Calculated properties

rhombohedral Ce₆PaS₁₂ (space group R-3, No. 148) by r²SCAN+rVV10 → ⟨q_Bader⟩(Ce) 1.94 e, ⟨q_Bader⟩(Pa) 2.36 e, ⟨q_Bader⟩(S) -1.17 e
trigonal Mg₂In₂SeS₄ (space group P-3m1, No. 164) by DFT-HSE06 → calculated bandgap 1.23 eV
orthorhombic IrBeB₃ (space group Pmn2₁, No. 31) by DFT-PBEsol → average volume per atom 8.2 Å³ per atom
hexagonal Y₃IrPt₂Sn₃ (space group P-62m, No. 189) by DFT-r2SCAN → ρλ figure of merit along the worst transport axis 28.0 ×10⁻¹⁶ Ω m²